| formula | symmetry | case | theory | remark | surface energy σ [J/m^2] |
|---|---|---|---|---|---|
| CdHgCs2F6(100) | Fm-3m | same orientation, cut at a different position | PBEsol | - | 0.4 |
| Mg6Sn10IrSbO30 | Cm | (001) surface | r2SCAN | - | 1.2 |
| As2OSe2(20-1) | P-1 | - | r2SCAN+rVV10 | may be polar | 0.3 |
| Ca3UO6 | P21/c | (110) surface | r2SCAN | - | 1.1 |
| MnLa4OS6(10-10) | P63mc | half a layer of Mn termination above S | r2SCAN | - | 0.7 |
| BeNa3F5(112) | I4/mcm | - | r2SCAN | perhaps lowered by a distortion | 0.5 |
| KSbTe2(10-14) | R-3m | - | r2SCAN | - | 0.2 |
| V2IrTe6 | C2/m | (110) surface, 7.7 Å film | HSEsol | doubtful: it includes the strain energy of another functional's geometry | 0.9 |
| CeZr2N4 | Cmcm | (001) surface | r2SCAN | - | 1.4 |
| Bi3SmO6(100) | Pa-3 | - | r2SCAN | - | 0.4 |
| Sr3SbBr3(100) | Pmma | - | r2SCAN | - | 0.2 |
| Li5Hf3Se8 | R-3m | (01-15) surface | r2SCAN+rVV10 | - | 0.6 |
| Hf4MnCa23O32(001) | Cmmm | - | r2SCAN | - | 0.8 |
| Cd2YBaLi2NaSb4(102) | P21/m | - | r2SCAN | - | 0.5 |
| Na2KBN2(101) | I4/mmm | half a layer of K termination above Na | r2SCAN | - | 0.5 |
| In6PtSr2(10-10) | P-3m1 | film thickness 22.8 Å | r2SCAN | - | 0.5 |
| CdRh2Sc(210) | Fm-3m | - | r2SCAN | - | 1.8 |
| ScCoCuIn | F-43m | (110) surface, 4.4 Å film | MACE-MPA-0 (machine-learned potential) | - | 1.1 |
| Ir3LuB2(0001) | P6/mmm | half a layer of LuB2 termination above 3 Ir | r2SCAN | - | 2.4 |
| L21 AlHfNi2(111) | - | half a layer of Al termination above Ni | r2SCAN | - | 2.2 |
| As7Te7Cl6F | R3 | (0001) surface | r2SCAN+rVV10 | - | 0.2 |
| LaCd2 | P6/mmm | (0001) surface | r2SCAN | - | 0.9 |
| VNiO3(10-1) | P-1 | O termination above 2 O | r2SCAN+U | - | 1.0 |
| TaMn2Se6(20-1) | C2/m | - | r2SCAN+rVV10 | - | 0.2 |
| Ga2Ni7O10(11-1) | P1 | - | r2SCAN+U | - | 1.3 |
| Zn2CaP2(01-11) | P-3m1 | - | r2SCAN | - | 0.6 |
| MgCdSe2 | P-4m2 | (113) surface | r2SCAN | - | 0.6 |
| Y2CaTe3(11-20) | P-3m1 | film thickness 4.4 Å | r2SCAN | - | 0.7 |
| CrSmGe3(10-11) | P63/mmc | half a layer of Cr termination above Sm | r2SCAN | - | 1.0 |
| Al4Ni3Tc7V7B14(111) | Amm2 | NSP calculation | r2SCAN | - | 2.5 |
| magnesium niobate(012) | P21/c | - | r2SCAN | - | 0.9 |
| Sc3Ni8Zn3Al2 | Pm-3m | (110) surface, no spin | r2SCAN | - | 1.6 |